triclinic CsSiS3 (P-1, no. 2) was studied in PET-OMat-S+D3(BJ) (machine-learned potential), where its polycrystalline shear modulus in the Voigt-Reuss-Hill approximation equals 12.73 GPa, its Hill-averaged Young's modulus equals 32.93 GPa, its Poisson's ratio from the Hill-averaged bulk and shear moduli equals 0.293, its polycrystalline longitudinal sound velocity equals 3.745 km s⁻¹, its polycrystalline transverse sound velocity equals 2.026 km s⁻¹ and its Debye temperature from elastic wave velocities equals 222.9 K.

Within SevenNet-l3i5 (machine-learned potential), cubic RhIrHfMg (F-43m, no. 216) is found to have a polycrystalline shear modulus in the Voigt-Reuss-Hill approximation of 42.97 GPa, a Hill-averaged Young's modulus of 119.0 GPa, an elastic modulus C11 of 199.3 GPa, an elastic modulus C12 of 158.1 GPa, an elastic modulus C44 of 69.95 GPa and a Poisson's ratio from the Hill-averaged bulk and shear moduli of 0.385.

Within PBEsol, CaLaPt2Zn2 (P-3m1) is found to have a polycrystalline shear modulus in the Voigt-Reuss-Hill approximation of 18.06 GPa, a Hill-averaged Young's modulus of 49.96 GPa, an elastic modulus C11 of 139.2 GPa, an elastic modulus C12 of 113.4 GPa, an elastic modulus C13 of 57.20 GPa and an elastic modulus C33 of 54.60 GPa.

Within PET-OMat-S (machine-learned potential), SrCoSi6 (P4/mmm) is found to have a polycrystalline shear modulus in the Voigt-Reuss-Hill approximation of 41.03 GPa, a Hill-averaged Young's modulus of 106.8 GPa, an elastic modulus C11 of 128.6 GPa, an elastic modulus C12 of 57.83 GPa, an elastic modulus C13 of 73.99 GPa and an elastic modulus C33 of 139.8 GPa.

rhombohedral ZnSiO3 (R32, no. 155) was studied in PBEsol, where its polycrystalline shear modulus in the Voigt-Reuss-Hill approximation equals 87.34 GPa, its Hill-averaged Young's modulus equals 232.7 GPa, its elastic modulus C11 equals 367.1 GPa, its elastic modulus C12 equals 219.3 GPa and its elastic modulus C13 equals 119.2 GPa.

tetragonal Al2NiFe (P4/mmm, no. 123) was studied in EAM (force field), where its polycrystalline shear modulus in the Voigt-Reuss-Hill approximation equals 34.46 GPa, its Hill-averaged Young's modulus equals 91.61 GPa, its elastic modulus C11 equals 110.0 GPa, its elastic modulus C12 equals 81.64 GPa, its elastic modulus C13 equals 80.96 GPa and its elastic modulus C33 equals 99.94 GPa.

rhombohedral MgCd5SSe5 (R3, no. 146) was studied in PET-MAD-S 1.6 (machine-learned potential), where its polycrystalline shear modulus in the Voigt-Reuss-Hill approximation equals 14.30 GPa, its Hill-averaged Young's modulus equals 39.14 GPa, its elastic modulus C11 equals 72.02 GPa, its elastic modulus C12 equals 41.80 GPa, its elastic modulus C13 equals 35.58 GPa and its elastic modulus C33 equals 78.65 GPa.

orthorhombic MgAg2I4 (Cmmm, no. 65) was studied in r2SCAN, where its polycrystalline shear modulus in the Voigt-Reuss-Hill approximation equals 9.95 GPa, its Hill-averaged Young's modulus equals 26.60 GPa, its Poisson's ratio from the Hill-averaged bulk and shear moduli equals 0.337, its polycrystalline longitudinal sound velocity equals 2.712 km s⁻¹ and its polycrystalline transverse sound velocity equals 1.346 km s⁻¹.

triclinic CoCuCl3I (P1, no. 1) was studied in MACE-MPA-0 (machine-learned potential), where its polycrystalline shear modulus in the Voigt-Reuss-Hill approximation equals 3.97 GPa, its Hill-averaged Young's modulus equals 9.68 GPa, its Poisson's ratio from the Hill-averaged bulk and shear moduli equals 0.219, its polycrystalline longitudinal sound velocity equals 1.889 km s⁻¹, its polycrystalline transverse sound velocity equals 1.133 km s⁻¹ and its Debye temperature from elastic wave velocities equals 117.8 K.

triclinic Ag4Y3LaTe8 (P1, no. 1) was studied in MACE-MPA-0+D3(BJ) (machine-learned potential), where its polycrystalline shear modulus in the Voigt-Reuss-Hill approximation equals 21.70 GPa, its Hill-averaged Young's modulus equals 55.90 GPa, its ω_max(Γ) of the simulation cell equals 179.6 cm^-1, its energy of mixing ΔE_mix (reference states: YAgTe2 and LaAgTe2, both in space group P212121) equals 3.193 meV/atom, its Poisson's ratio from the Hill-averaged bulk and shear moduli equals 0.288 and its polycrystalline longitudinal sound velocity equals 3.317 km s⁻¹.

rhombohedral Bi3Al3KCs2H3 (R3, no. 146) was studied in SevenNet-l3i5 (machine-learned potential), where its polycrystalline shear modulus in the Voigt-Reuss-Hill approximation equals 7.04 GPa, its Hill-averaged Young's modulus equals 17.96 GPa, its ω_max(Γ) of the simulation cell equals 1345 cm^-1, its energy of mixing ΔE_mix (reference states: CsAlBiH and KAlBiH, both in space group P3m1) equals 2.603 meV/atom, its Poisson's ratio from the Hill-averaged bulk and shear moduli equals 0.276 and its polycrystalline longitudinal sound velocity equals 2.205 km s⁻¹.

Within EAM (force field), CoNiFe2 (Imm2) is found to have a polycrystalline shear modulus in the Voigt-Reuss-Hill approximation of 43.84 GPa, a Hill-averaged Young's modulus of 119.6 GPa, an ω_max(Γ) of the simulation cell of 302.0 cm^-1, a Poisson's ratio from the Hill-averaged bulk and shear moduli of 0.364, a polycrystalline longitudinal sound velocity of 4.932 km s⁻¹ and a polycrystalline transverse sound velocity of 2.279 km s⁻¹.

orthorhombic SnGaYAl (Pmmm, no. 47) was studied in MACE-MPA-0 (machine-learned potential), where its polycrystalline shear modulus in the Voigt-Reuss-Hill approximation equals 30.23 GPa, its Hill-averaged Young's modulus equals 78.31 GPa, its Poisson's ratio from the Hill-averaged bulk and shear moduli equals 0.295, its polycrystalline longitudinal sound velocity equals 4.240 km s⁻¹, its polycrystalline transverse sound velocity equals 2.286 km s⁻¹ and its Debye temperature from elastic wave velocities equals 271.8 K.

tetragonal CdRb2F2Br2 (I4/mmm, no. 139) was studied in PBEsol, where its polycrystalline shear modulus in the Voigt-Reuss-Hill approximation equals 10.49 GPa, its Hill-averaged Young's modulus equals 27.26 GPa, its elastic modulus C11 equals 50.55 GPa, its elastic modulus C12 equals 26.56 GPa and its elastic modulus C13 equals 7.50 GPa.

Within PET-OMat-S (machine-learned potential), monoclinic In3PtNi (P2/m, no. 10) is found to have a polycrystalline shear modulus in the Voigt-Reuss-Hill approximation of 37.92 GPa, a Hill-averaged Young's modulus of 100.6 GPa, a Poisson's ratio from the Hill-averaged bulk and shear moduli of 0.327, a polycrystalline longitudinal sound velocity of 3.820 km s⁻¹, a polycrystalline transverse sound velocity of 1.937 km s⁻¹ and a Debye temperature from elastic wave velocities of 239.5 K.

Within SevenNet-0 (machine-learned potential), tetragonal ZnNi9As2 (P4/mmm, no. 123) is found to have a polycrystalline shear modulus in the Voigt-Reuss-Hill approximation of 35.03 GPa, a Hill-averaged Young's modulus of 97.96 GPa, an elastic modulus C11 of 196.2 GPa, an elastic modulus C12 of 141.4 GPa, an elastic modulus C13 of 141.3 GPa and an elastic modulus C33 of 202.2 GPa.